Simulation summary

Formula & Space group & Theory & Remark & Result \\
\hline
digallium pentatelluride & Cc & r2SCAN and r2SCAN+rVV10 & signs depend on the cell's orientation & Pockels coefficient (r33) -11.4 pm/V; Pockels coefficient (r13) -2.73 pm/V; Pockels coefficient (r51) -1.82 pm/V; Pockels coefficient (r11) 1.40 pm/V; Pockels coefficient (r31) 0.56 pm/V; Pockels coefficient (r42) -0.54 pm/V \\
Al$_{2}$Se$_{2}$Te$_{2}$Zn & P1 & r2SCAN and r2SCAN+rVV10 & signs depend on the cell's orientation & Pockels coefficient (r31) -0.25 pm/V; Pockels coefficient (r33) 0.17 pm/V; Pockels coefficient (r21) 0.16 pm/V; Pockels coefficient (r12) -0.10 pm/V; Pockels coefficient (r62) 0.09 pm/V; Pockels coefficient (r61) -0.08 pm/V \\
BiGaS$_{5}$Sr$_{2}$ & Cmc2$_{1}$ & r2SCAN and r2SCAN+rVV10 & signs depend on the cell's orientation & Pockels coefficient (r51) -3.19 pm/V; Pockels coefficient (r23) -2.86 pm/V; Pockels coefficient (r33) -2.31 pm/V; Pockels coefficient (r13) -1.23 pm/V; Pockels coefficient (r42) -0.49 pm/V \\
Ag$_{2}$BaSe$_{4}$Si & I-42m & r2SCAN and r2SCAN+rVV10 & signs depend on the cell's orientation & Pockels coefficient (r41) 2.11 pm/V; Pockels coefficient (r63) 1.74 pm/V \\
wurtzite magnesium selenide & - & r2SCAN and r2SCAN+rVV10 & signs depend on the cell's orientation & Pockels coefficient (r33) 1.02 pm/V; Pockels coefficient (r13) -0.14 pm/V; Pockels coefficient (r51) -0.07 pm/V \\
barium nitridoborate & P2$_{1}$2$_{1}$2$_{1}$ & r²SCAN & signs depend on the cell's orientation & Pockels coefficient (r52) -0.83 pm/V; Pockels coefficient (r63) -0.35 pm/V; Pockels coefficient (r41) -0.17 pm/V \\
Y4Zr3O12 & P1 & r²SCAN & signs depend on the cell's orientation & Pockels coefficient (r21) 0.32 pm/V; Pockels coefficient (r41) -0.27 pm/V; Pockels coefficient (r43) -0.23 pm/V; Pockels coefficient (r62) 0.14 pm/V; Pockels coefficient (r42) 0.06 pm/V; Pockels coefficient (r32) 0.02 pm/V \\
AlO$_{6}$Sc$_{3}$ & Cmc2$_{1}$ & r²SCAN & signs depend on the cell's orientation & Pockels coefficient (r33) 1.89 pm/V; Pockels coefficient (r23) -0.87 pm/V; Pockels coefficient (r51) -0.78 pm/V; Pockels coefficient (r13) -0.51 pm/V; Pockels coefficient (r42) -0.15 pm/V \\
ordered Ga$_{0.5}$Al$_{0.5}$Te & P-6m2 & r2SCAN and r2SCAN+rVV10 & signs depend on the cell's orientation & Pockels coefficient (r22) 2.14 pm/V \\
CaO$_{6}$TeTi & P312 & r²SCAN & signs depend on the cell's orientation & Pockels coefficient (r22) -4.03 pm/V; Pockels coefficient (r41) 0.83 pm/V \\
BiCaLaO$_{6}$Sr & Pc & r²SCAN & signs depend on the cell's orientation & Pockels coefficient (r62) -1.72 pm/V; Pockels coefficient (r53) -0.81 pm/V; Pockels coefficient (r33) -0.70 pm/V; Pockels coefficient (r21) -0.61 pm/V \\
CuGeInS$_{4}$ & I-4 & r²SCAN & signs depend on the cell's orientation & Pockels coefficient (r51) -3.68 pm/V; Pockels coefficient (r13) -3.46 pm/V; Pockels coefficient (r41) -3.24 pm/V; Pockels coefficient (r63) -2.96 pm/V \\
F$_{22}$Sr$_{5}$Zr$_{3}$ & P2$_{1}$2$_{1}$2 & r²SCAN & signs depend on the cell's orientation & Pockels coefficient (r52) -0.41 pm/V; Pockels coefficient (r63) 0.36 pm/V; Pockels coefficient (r41) -0.17 pm/V \\
alpha-sodium thiophosphate & - & r²SCAN & signs depend on the cell's orientation & Pockels coefficient (r63) 2.56 pm/V; Pockels coefficient (r41) 2.05 pm/V \\
MgO$_{3}$Zn$_{2}$ & Cc & r²SCAN & signs depend on the cell's orientation & Pockels coefficient (r23) 1.16 pm/V; Pockels coefficient (r42) 1.09 pm/V; Pockels coefficient (r31) 0.05 pm/V; Pockels coefficient (r53) -0.02 pm/V \\
Zr3SiO8 & I-42m & r²SCAN & signs depend on the cell's orientation & Pockels coefficient (r41) -2.92 pm/V; Pockels coefficient (r63) -1.85 pm/V \\
Nb$_{3}$O$_{24}$Y$_{11}$ & P1 & r²SCAN & signs depend on the cell's orientation & Pockels coefficient (r61) 0.58 pm/V; Pockels coefficient (r21) -0.54 pm/V; Pockels coefficient (r51) -0.49 pm/V; Pockels coefficient (r62) -0.43 pm/V; Pockels coefficient (r23) -0.17 pm/V; Pockels coefficient (r53) 0.11 pm/V \\
Sr2P6O17 & P21 & r²SCAN & signs depend on the cell's orientation & Pockels coefficient (r43) -0.08 pm/V; Pockels coefficient (r52) 0.00 pm/V \\
lithium niobite & R3m & r²SCAN & signs depend on the cell's orientation & Pockels coefficient (r22) 1.59 pm/V; Pockels coefficient (r33) -1.02 pm/V; Pockels coefficient (r51) 0.03 pm/V; Pockels coefficient (r13) 0.02 pm/V \\
P$_{3}$RhSi$_{3}$ & P2$_{1}$ & r²SCAN & signs depend on the cell's orientation & Pockels coefficient (r43) 0.08 pm/V; Pockels coefficient (r61) -0.03 pm/V \\
AlSiAsS & P3m1 & r2SCAN and r2SCAN+rVV10 & signs depend on the cell's orientation & Pockels coefficient (r33) 2.00 pm/V; Pockels coefficient (r51) -0.97 pm/V; Pockels coefficient (r22) -0.88 pm/V; Pockels coefficient (r13) -0.63 pm/V \\
changchengite (BiIrS) & - & r²SCAN & signs depend on the cell's orientation & Pockels coefficient (r41) 1.24 pm/V \\
As$_{2}$O$_{12}$SZr$_{2}$ & Cc & r²SCAN & signs depend on the cell's orientation & Pockels coefficient (r11) 0.84 pm/V; Pockels coefficient (r31) 0.74 pm/V; Pockels coefficient (r53) 0.71 pm/V; Pockels coefficient (r13) -0.68 pm/V; Pockels coefficient (r62) 0.54 pm/V; Pockels coefficient (r42) 0.46 pm/V \\
AsIn$_{3}$Se$_{2}$Te & Cm & r2SCAN and r2SCAN+rVV10 & signs depend on the cell's orientation & Pockels coefficient (r42) 7.43 pm/V; Pockels coefficient (r23) 5.48 pm/V; Pockels coefficient (r53) 3.53 pm/V; Pockels coefficient (r31) 3.09 pm/V; Pockels coefficient (r11) -2.55 pm/V; Pockels coefficient (r62) 2.42 pm/V \\